DFT results

* Pt9AlGa2 (P-3m1): HSE06 formation energy per atom -0.67 eV atom⁻¹
* Rb2PoCl6 (Fm-3m): r2SCAN shifted to the HSE06 gap + spin-orbit coupling threshold energy for direct absorption of 10 per micrometer 3.32 eV, α at 589 nm (direct transitions only) 0.00 per μm, theoretical maximum power conversion efficiency of a 0.5 μm thick solar cell from direct absorption 1.8 %
* Na4KSbO5 (C2/m): r2SCAN formation energy per atom -1.64 eV atom⁻¹
* VNiK2S4 (Fddd), at 300 kelvin: r2SCAN+rVV10 phononic part of the thermal conductivity for heat flow along the crystallographic a axis 1.8 W/(m K), b-direction phonon thermal conductivity k_ph 0.71 W/(m K), κ_L along c 0.50 W/(m K)